DFT results

ThCr2Si2-type BaZn2P2 by HSEsol => volume of the conventional unit cell (10 atoms) 207.2 Å³